We ran DFT (r2SCAN) on A-type La2O3 and found that its cohesive energy (Ec) is 6.95 eV per atom. In experiments on La2O3 (P-3m1), the cohesive energy is 7.04 eV per atom. We ran DFT (r2SCAN) on trigonal TlAgSe2 [#162] and found that its cohesive energy (Ec) is 2.46 eV per atom.